According to r2SCAN+rVV10, the Mössbauer hyperfine parameters of 119Sn in SrSn₂P₂ [P3̄m1, #164] has an isomer shift against CaSnO3 or SnO2 (Sn) of 2.94 mm/s, a quadrupole splitting (Sn) of 0.83 mm/s, a field gradient Vzz (Sn) of -10.0 ×10²¹ V/m² and a field gradient's asymmetry (Sn) of 0.00.
At the r²SCAN level, the Mössbauer hyperfine parameters of 119Sn in CuPuSnS₃ [P2₁/m, #11] shows an isomer shift against CaSnO3 or SnO2 (Sn) of 3.65 mm/s, a quadrupole splitting (Sn) of 0.69 mm/s, a field gradient Vzz (Sn) of -8.32 ×10²¹ V/m² and a field gradient's asymmetry (Sn) of 0.07.
According to r2SCAN+rVV10, the 119Sn Mössbauer spectrum of Sn3PoSe8 [R-3m] has an isomer shift against CaSnO3 or SnO2 (Sn) of 1.37 mm/s, a quadrupole splitting (Sn) of -0.05 mm/s, a field gradient Vzz (Sn) of 0.55 ×10²¹ V/m² and a field gradient's asymmetry (Sn) of 0.53.
At the r2SCAN+rVV10 level, the Mössbauer hyperfine parameters of 119Sn in SnIrS₄ [C2/m, #12] shows an isomer shift against CaSnO3 or SnO2 (Sn) of 1.57 mm/s, a quadrupole splitting (Sn) of 0.61 mm/s, a field gradient Vzz (Sn) of -6.73 ×10²¹ V/m² and a field gradient's asymmetry (Sn) of 0.78.